Simulation summary

Compound  Symmetry  System  measured  Theory  Remark  Result
wolframite-type scandium orthotantalate  -  conduction electrons  -  r2SCAN + SOC  -  S at carrier concentration 1e+18 cm⁻³ and T = 300 K -767 μV K⁻¹; S at carrier concentration 1e+19 cm⁻³ and T = 300 K -568 μV K⁻¹; S at carrier concentration 1e+20 cm⁻³ and T = 300 K -371 μV K⁻¹; S at carrier concentration 1e+21 cm⁻³ and T = 300 K -181 μV K⁻¹
SrCuTeO6  P-31c  +1.6% biaxial strain in the (0001) plane  -  DFT-r2SCAN  -  density of states N(E) averaged over approximately E_F ± 0.4 eV 0.493 states/eV per atom; strain energy 4.766 meV per atom; average of the two in-plane principal stresses (tension taken as positive) 3.694 GPa
VWMoMn  F-43m  -  -  DFT-r2SCAN  -  absolute local spin moment on V including SOC 1.44 Bohr magnetons; absolute local spin moment on W including SOC 0.48 Bohr magnetons; absolute local spin moment on Mo including SOC 0.40 Bohr magnetons; absolute local spin moment on Mn including SOC 2.47 Bohr magnetons; total spin moment (SOC included) 0.56 μB per formula unit
Mg4RhCu  P4/mmm  -  -  SevenNet-l3i5 (machine-learned potential)  -  bulk modulus B 64 GPa
Aea2 Si2CN4(100) on Fm-3m Pt(111)  -  -  -  r2SCAN+rVV10  this method missed its lab check  optical dielectric constant of the film along the surface normal 2.89
Cs2Y2USe6  C2/m  -  -  r2SCAN+rVV10  -  net magnetization 0.00 μ_B/atom
CsK2Rb2F5  C2/m  -1% uniaxial strain along [001]  -  DFT-r2SCAN  -  longest center-to-vertex distance in the K coordination polyhedron 2.797 angstrom; average lateral strain 0.350 %
Lu2FeTiO6  P-1  -  -  r2SCAN+U  -  electron DOS effective mass 6.1 m_e; CB effective density of states at 300 K 3.8e+20 cm^-3; energy offset of the next same-spin conduction band 0.00 eV; effective mass (holes) 19 m_e; hole DOS mass m_dh 17 m_e; hole effective density of states (Nv) at 300 K 1.8e+21 cm^-3
Lu3Si5 on c-BN(001)  -  -  -  r2SCAN with HSE06 band edges  this method failed its lab check  electron Schottky barrier 3.37 eV; hole Schottky barrier 2.41 eV
P63/mcm Ti5Si3(0001) on Fm-3m PbSe(111)  -  -  -  r2SCAN+rVV10  this method failed a lab check: work of separation  W_sep 1.90 J/m2
Rb2U2S5  Cmce  -  -  r2SCAN+rVV10  -  sulfur 3p band centre (filled states only, valence band top at zero) -2.63 eV
K2Al2Se3S  P1  -  -  MN12-SX  -  strong optical absorption onset E_onset at 10 μm⁻¹ 4.450 eV; 589 nm reflectivity 12.70 %; optical constant n at 589 nm 2.107; 589 nm extinction coefficient 0.000; optical constant n at 193 nm 2.615; 193 nm extinction coefficient 1.405
SrPd2P2  I4/mmm  -  band gap 0 eV (ThCr2Si2 type, a metal, no gap)  r2SCAN+rVV10  -  calculated electronic band gap 0.00 eV
Tl2MnCl5Br  I4mm  -  -  DFT-r2SCAN  -  net magnetization 0.33 μ_B/atom
CuMg14NiO16  Pmmm  -  -  r2SCAN+U  -  avg. Bader charge (Cu) 1.16 e; avg. Bader charge (Mg) 1.74 e; avg. Bader charge (Ni) 1.24 e; avg. Bader charge (O) -1.68 e
RbScPuCl6  P-31c  -  -  r2SCAN+rVV10 shifted to the HSE06 gap  -  threshold energy for direct absorption of 10 per micrometer 1.12 eV